Computed values

Q: What does DFT (r2SCAN) give for RbLiTlSb (space group R3m)?
A: The calculated electronic band gap is 0.63 eV.

Task: estimate the AMSET (r²SCAN's bands fitted to HSE06's, with spin-orbit coupling) result for HgZn2Se3 (space group Imm2) (temperature: 300, bands: hse06, carriers: holes, doping: 19).
Answer: hole mobility at 300 K (AMSET) 31.2 cm²/(V s), AMSET hole mobility along the second-best axis at 300 K 21 cm²/(V s), Fröhlich scattering fraction for holes in the impurity-free crystal at 300 K 98 %, polar optical phonon scattering rate of holes in the pure crystal at 300 K 103.1 per ps, hole mobility at p = 10¹⁹ cm⁻³ and 300 K (AMSET) 51 cm²/(V s) and AMSET electrical conductivity at 300 K for a hole concentration of 10¹⁹ cm⁻³ 81 S/cm

Task: estimate the DFT (r2SCAN) result for SrOsTeO6 (space group #149).
Answer: Neel temperature 507 K, MFA critical temperature Tc 917 K, ΘCW 917 K and width of the magnon spectrum 316 meV

Q: What does r²SCAN+rVV10 give for C22H14N4O4 (space group P-1)?
A: The average QTAIM charge of C is 0.07 e, the average QTAIM charge of H is 0.20 e, the average QTAIM charge of O is -0.54 e and the average QTAIM charge of N is -0.51 e.

Task: estimate the DFT (r2SCAN) result for the palladium gold oxide Pd3AuO6 (space group #65).
Answer: R at λ = 450 nm 42 %, R at λ = 550 nm 44 %, R at λ = 633 nm 43 % and R at λ = 650 nm 44 %

Q: What does DFT (r2SCAN) give for Rh2GeP (space group #14)?
A: The absorption cross section per unit volume of a small sphere in water from 400 to 700 nm is 9.9 μm²/μm³ and the absorption cross section per unit volume of a small sphere in water from 700 to 1350 nm is 2.8 μm²/μm³.

Q: What does DFT (r2SCAN) give for AgCO3 (space group #15) (absolute temperature 300 K)?
A: The median group velocity of heat-carrying phonons along the direction of highest thermal conductivity is 2.6 km/s.

Task: estimate the DFT (r2SCAN) result for HfZrTiNi3PdAs4 (space group #6).
Answer: Hf-site Vzz -10.3 ×10²¹ V/m², asymmetry parameter η of the Hf EFG tensor 0.15, Hf quadrupolar coupling constant CQ (absolute value) 841 MHz, Hf NQR frequency ν_NQR (highest line) 180 MHz, Zr-site Vzz -6.43 ×10²¹ V/m² and asymmetry parameter η of the Zr EFG tensor 0.75

Task: estimate the DFT (r2SCAN) result for RhPd4Au (space group C2/m).
Answer: total DOS at the Fermi energy calculated with SOC 1.02 per eV per atom

Q: What does r²SCAN+rVV10 give for TlYGeSe3 (space group #11)?
A: The Tl 6s PDOS per atom integrated over occupied states is 1.9, the centroid of the occupied Tl 6s PDOS (E_VBM = 0) is -4.75 eV, the Tl 6p PDOS per atom integrated over occupied states is 0.9, the Y 4d PDOS per atom integrated over occupied states is 1.8, the Ge 4s PDOS per atom integrated over occupied states is 1.7 and the centroid of the occupied Ge 4s PDOS (E_VBM = 0) is -7.40 eV.

Task: estimate the r²SCAN+rVV10 result for C14H14ClNO6 (space group #2).
Answer: calculated smallest direct gap 3.07 eV

Task: estimate the HSE06+SOC result for the lithium bismuth palladium oxide LiBiPd2O4 (space group #129).
Answer: undoped electrical conductivity over relaxation time at 900 K 0.00020 ×10¹⁸ per Ω m s